## RuCoSi2 (P4/mmm, tetragonal)
MACE-MPA-0 (machine-learned potential) results
cell volume: 46.49 Å³
number of atoms in the cell: 4